SrFe3(PO4)3(010) [Imma], top layer a half layer of O, then a half layer of SrPO2, a half layer of O and FeO2; r2SCAN+U; surface energy per unit area 0.7 J/m^2